Within r2SCAN+U+rVV10, monoclinic CrIrBr6 (C2, no. 5) is found to have a mean Bader charge (Cr) of 1.47 e, a mean Bader charge (Ir) of 0.69 e and a mean Bader charge (Br) of -0.36 e.
Within r2SCAN, rhombohedral YAlS3 (R-3, no. 148) is found to have a mean Bader charge (Y) of 2.04 e, a mean Bader charge (Al) of 2.36 e and a mean Bader charge (S) of -1.47 e.
Within r2SCAN, tetragonal ZrCuGa2 (P4/mmm, no. 123) is found to have a mean Bader charge (Zr) of 1.37 e, a mean Bader charge (Cu) of -0.47 e and a mean Bader charge (Ga) of -0.45 e.
monoclinic Co3(C2O4)(SeO3)2 (C2/m, no. 12) was studied in r2SCAN+U, where its mean Bader charge (Co) equals 1.48 e, its mean Bader charge (C) equals 1.73 e, its mean Bader charge (Se) equals 2.05 e and its mean Bader charge (O) equals -1.20 e.
SrGaO2Cl (C2/m) was studied in r2SCAN, where its mean Bader charge (Sr) equals 1.63 e, its mean Bader charge (Ga) equals 1.93 e, its mean Bader charge (O) equals -1.37 e and its mean Bader charge (Cl) equals -0.83 e.
Within r2SCAN, K2Mg2Si2O7 (P-31m) is found to have a mean Bader charge (K) of 0.83 e, a mean Bader charge (Mg) of 1.77 e, a mean Bader charge (Si) of 3.30 e and a mean Bader charge (O) of -1.68 e.
monoclinic Cr2Te4O11 (P21/c, no. 14) was studied in r2SCAN+U, where its mean Bader charge (Cr) equals 1.93 e, its mean Bader charge (Te) equals 2.41 e and its mean Bader charge (O) equals -1.23 e.
Within r2SCAN, tetragonal NbNiRuZn (I-4m2, no. 119) is found to have a mean Bader charge (Nb) of 1.23 e, a mean Bader charge (Ni) of -0.44 e, a mean Bader charge (Ru) of -0.89 e and a mean Bader charge (Zn) of 0.09 e.
Within r2SCAN, orthorhombic TiGe (Pnma, no. 62) is found to have a mean Bader charge (Ti) of 1.26 e and a mean Bader charge (Ge) of -1.26 e.
Within r2SCAN, tetragonal Zr2Nb2Rh (I4/mmm, no. 139) is found to have a mean Bader charge (Zr) of 1.17 e, a mean Bader charge (Nb) of -0.33 e and a mean Bader charge (Rh) of -1.66 e.
monoclinic Sc6C3S2 (C2/m, no. 12) was studied in r2SCAN, where its mean Bader charge (Sc) equals 1.65 e, its mean Bader charge (C) equals -2.28 e and its mean Bader charge (S) equals -1.53 e.
Within r2SCAN+rVV10, GeIr2Se5 (P2/m) is found to have a mean Bader charge (Ge) of 0.86 e, a mean Bader charge (Ir) of 0.14 e and a mean Bader charge (Se) of -0.23 e.
hexagonal PtAg15 (P-6m2, no. 187) was studied in r2SCAN, where its mean Bader charge (Pt) equals -0.53 e and its mean Bader charge (Ag) equals 0.04 e.
tetragonal BaRuGa2Al (P4/mmm, no. 123) was studied in r2SCAN, where its mean Bader charge (Ba) equals 1.07 e, its mean Bader charge (Ru) equals -2.17 e, its mean Bader charge (Ga) equals -0.04 e and its mean Bader charge (Al) equals 1.18 e.
MoCrPt14 (P4/mmm) was studied in r2SCAN, where its mean Bader charge (Mo) equals 1.33 e, its mean Bader charge (Cr) equals 1.22 e and its mean Bader charge (Pt) equals -0.18 e.
Within r2SCAN, monoclinic V6CoIr5 (C2/m, no. 12) is found to have a mean Bader charge (V) of 1.15 e, a mean Bader charge (Co) of -0.43 e and a mean Bader charge (Ir) of -1.29 e.